According to r²SCAN+U+rVV10, triclinic Fe2(C2O4)(HPO4)2·2H2O (P-1, triclinic) (300 K) has a frequency ω at which the normalized cumulative κ_L of 100 nm grains reaches 50% of 57 1/cm and a frequency ω at which the normalized cumulative κ_L of 100 nm grains reaches 90% of 225 1/cm.
According to DFT-r2SCAN, orthorhombic TiIr3O8 (Immm, orthorhombic) has a V/N of 10.6 Å^3/atom.
At the DFT-r2SCAN level, Ca10Ge6F (I-42m) shows an average Bader charge of Ca of 1.35 e, an average Bader charge of Ge of -2.09 e and an average Bader charge of F of -0.92 e.
At the DFT-r2SCAN level, orthorhombic La3BS6 (Cmc21, orthorhombic) (300 K) shows a median mean free path (MFP) of heat-conducting phonons of 58 nm, a median group speed of heat-conducting phonon modes of 2.2 km/s and a κ-weighted median phonon relaxation time of 20 ps.
At the r²SCAN+rVV10 level, TiTaSe4 (P2/m) shows a hyperbolic bandwidth of 0.27 eV and a mean imaginary part of the interband dielectric function from 800 to 2500 nm of 13.
According to r²SCAN with HSE06 band edges, the N_O defect in layered perovskite BaLa2In2O7 (Wyckoff position 8h (0, 0.5, 0.11)) (remark: further charges may be stable) has a trap level E_t − E_v (0/−1) of 1.61 eV and a trap depth E_c − E_t (0/−1) of 2.47 eV.
At the DFT-r2SCAN level, tetragonal Sc2MoIr5B2 (P4/mbm, tetragonal) shows a mean imaginary part of the interband dielectric function from 800 to 2500 nm of 23.
According to DFT-r2SCAN, monoclinic Sr2MgTeO6 (C2/m, monoclinic) (300 K) has a ρc_v of 2.60 MJ/(m³ K) and a 3rd-order/2nd-order force ratio in percent for thermal displacements with classical statistics of 14.
At the r²SCAN+rVV10 level, monoclinic VTeI (P21/m, monoclinic) shows an average Bader charge of V of 1.20 e, an average Bader charge of Te of -0.68 e and an average Bader charge of I of -0.52 e.
According to BLYP, the (110) surface of ScIrCoGa (F-43m) (12.9 Å film) has a computed band gap of 0.00 eV.
According to DFT-r2SCAN, monoclinic Pd8Ga2Bi (C2/m, monoclinic) has a density of states at the Fermi energy including spin-orbit interaction of 0.41 per eV per atom.
At the DFT-r2SCAN level, tetragonal Ca2Pd2Bi (P4/mbm, tetragonal) shows an elastic shear modulus of 23 GPa and a modulus of elasticity of 61 GPa.
At the HSE12 level, the (010) surface plane of monoclinic Cs2CaCd2S4 (C2/m, monoclinic) (4.2 Å slab) shows a conduction band minimum below the vacuum level of 2.14 eV.
At the r²SCAN+rVV10 level, rhombohedral Sr6N2Te3 (R-3c, rhombohedral) (300 K) shows a κ_L along a of 1.4 W m⁻¹ K⁻¹, a b-axis lattice thermal conductivity of 1.4 W m⁻¹ K⁻¹ and a c-axis lattice thermal conductivity of 2.0 W m⁻¹ K⁻¹.
According to PET-OMat-S (machine-learned potential), rhombohedral YNi4Ga2Al (R-3m, rhombohedral) has a V/N of 14.5 Å^3/atom.
At the DFT-r2SCAN level, ZnSO4 (Cmcm) shows a static dielectric constant ε_0 of 9.9.
At the DFT-r2SCAN level, orthorhombic Sr3Mg4Si4 (Immm, orthorhombic) shows a Sr 4d contribution to N(E_F) in states per eV per Sr atom of 0.11 and a Si 3p contribution to N(E_F) in states per eV per Si atom of 0.090.
At the CCSD(T) embedded in RPA+ level, the C–vacancy pair moving on the O sublattice in α-quartz silica (charge state -2) (remark: The r2SCAN search in the smaller supercell gave a path whose top lies 0.4 eV above this path's highest saddle in that same cell; In r2SCAN a form with the empty site further from the guest, or the host further rearranged, lies up to 0.8 eV below the lowest compact form; The r2SCAN search in 72 sites also met a path whose top is at only about 4.2 eV; The lowest form's or the saddle's largest moves, in the smaller cell and then in HSE06, add up to over 0.8 Å, so HSE06's value is less sure; In earlier runs, with structures that HSE06 relaxed itself, its barrier was 4.41 eV, so r2SCAN's may not suit this or the later methods; this method missed its lab check) shows a diffusion barrier along [0 0 1] of 4.53 eV.
According to DFT-r2SCAN, rhombohedral SrAg2Al (R-3m, rhombohedral) has a V_zz(Al) of 2.53 ×10²¹ V/m², an EFG asymmetry (Al) of 0.00, a magnitude of the Al quadrupole coupling constant of 8.95 MHz and a highest pure quadrupole resonance frequency of aluminum of 2.69 MHz.
According to r²SCAN+rVV10, rhombohedral CdGaSbS (R3m, rhombohedral) has a ΔE_f of -0.48 eV/atom.
At the r²SCAN+rVV10 with HSE06 band edges level, the Vac_W defect in orthorhombic ordered W0.5Mo0.5Se2 (Cmm2, orthorhombic) (Δμ at the growth limit of lowest defect ΔH_f) shows a formation energy E_f of the defect with charge +2 for a Fermi level at the top of the valence band of 3.74 eV, a formation energy E_f of the defect with charge +1 for a Fermi level at the top of the valence band of 3.54 eV, a formation energy E_f of the defect with charge 0 for a Fermi level at the top of the valence band of 3.48 eV, a formation energy E_f of the defect with charge -1 for a Fermi level at the top of the valence band of 4.01 eV, a formation energy E_f of the defect with charge -2 for a Fermi level at the top of the valence band of 4.93 eV and a formation energy E_f of the defect with charge -3 for a Fermi level at the top of the valence band of 6.18 eV.
According to DFT-r2SCAN, CaZr2N3 (C2/m) has a bulk modulus of 205 GPa.
According to DFT-r2SCAN, tetragonal SrIr4Si3 (P4/mmm, tetragonal) has an average Bader charge of Sr of 1.37 e, an average Bader charge of Ir of -1.26 e and an average Bader charge of Si of 1.22 e.
At the r²SCAN+U level, orthorhombic Ra2MnTiO5 (Ima2, orthorhombic) (remark: without LO-TO splitting) shows a highest-frequency Γ mode without LO–TO splitting of 738 1/cm.